Q: What does PBEsol+DMFT give for FeS2I [C2/m, No. 12]?
A: The linear specific heat coefficient γ is 15.036 mJ/(mol K²).

Q: What does PET-OMAD-S (machine-learned potential) give for NiB [I41/amd]?
A: The lowest zone-center optical phonon frequency (negative if imaginary) is 138.2 cm^-1, the linear CTE α_avg (300 K) is 7.521 ppm/°C, the thermodynamic Grüneisen parameter γth at 300 K is 1.555, the heat capacity Cp at 300 K is 37.42 J/(mol K) and the entropy S at T = 298.15 K is 34.68 J/(mol K).
Experimentally, NiB (Cmcm) has a heat capacity of 34.63 J/(mol K) (298.15 K) and a standard entropy of 30.13 J/(mol K) (298.15 K).

Task: estimate the r²SCAN result for SrMg5As4 [P-3m1, No. 164].
Answer: lowest zone-center optical phonon frequency (negative if imaginary) 62.55 cm^-1, linear CTE α_avg (300 K) 15.54 ppm/°C, thermodynamic Grüneisen parameter γth at 300 K 1.552, heat capacity Cp at 300 K 237.0 J/(mol K) and entropy S at T = 298.15 K 323.1 J/(mol K)

Q: What does r²SCAN give for CaAu5 [F-43m, No. 216]?
A: The energy above the hull (EAH) is 1 meV per atom, the crystal binding energy relative to isolated atoms is 3.64 eV per atom, the total density of states (TDOS) at EF is 0.25 per eV per atom, the bare Sommerfeld coefficient is 3.48 mJ/(mol K²), the ρ is 14.38 g/cc and the spin-orbit-corrected formation energy per atom is -0.443 eV per atom.

Q: What does r2SCAN+rVV10 give for a-(SiO2)0.613(Al2O3)0.227(MgO)0.16 (remark: a learned potential made the glass)?
A: The lattice vibrational entropy at 300 K is 1.72 k_B per atom and the phonon zero-point energy is 96.6 meV per atom.

Q: What does r2SCAN+rVV10 give for CsRb2TlCl4 [P2/m, No. 10]?
A: The molar heat capacity at constant volume at 50 K is 122.4 J/(mol K), the molar heat capacity at constant volume at 100 K is 172.0 J/(mol K), the molar heat capacity at constant volume at 200 K is 192.0 J/(mol K), the molar heat capacity at constant volume at 298 K is 196.0 J/(mol K), the molar heat capacity at constant volume at 600 K is 198.4 J/(mol K) and the molar heat capacity at constant volume at 1000 K is 199.2 J/(mol K).

Q: What does r2SCAN+rVV10 give for TiSe5 [Cmcm]?
A: The vib. entropy (50 K) is 27.6 J/(mol K), the vib. entropy (100 K) is 78.6 J/(mol K), the vib. entropy (200 K) is 159.6 J/(mol K), the vib. entropy (298 K) is 214.8 J/(mol K), the vib. entropy (600 K) is 315.6 J/(mol K) and the vib. entropy (1000 K) is 391.8 J/(mol K).

Q: What does r2SCAN+rVV10 give for a-Si13Sb32Te55 (at.%) (remark: a learned potential made the glass)?
A: The lattice vibrational entropy at 300 K is 5.60 k_B per atom and the phonon zero-point energy is 22.5 meV per atom.

Task: estimate the r2SCAN+rVV10 result for C6H2NF5 [Cc].
Answer: vib. entropy (50 K) 28 J/(mol K), vib. entropy (100 K) 67 J/(mol K), vib. entropy (200 K) 143 J/(mol K), vib. entropy (298 K) 207 J/(mol K), vib. entropy (600 K) 361 J/(mol K) and vib. entropy (1000 K) 504 J/(mol K)

Q: What does PBEsol+DMFT give for Pd4Cu3 [R3, No. 146]?
A: The linear specific heat coefficient γ is 6.727 mJ/(mol K²).

Task: estimate the r²SCAN result for Pd8Au2In [C2/m, No. 12].
Answer: energy above the hull (EAH) 0.0 meV per atom, crystal binding energy relative to isolated atoms 4.06 eV per atom, total density of states (TDOS) at EF 0.80 per eV per atom, bare Sommerfeld coefficient 20.9 mJ/(mol K²), ρ 13.04 g/cc and spin-orbit-corrected formation energy per atom -0.240 eV per atom

Task: estimate the PBEsol+DMFT result for Mo2CrTaN4 [P-3m1, No. 164] (on the lattice of Mo2CrRuN4).
Answer: linear specific heat coefficient γ 16.472 mJ/(mol K²)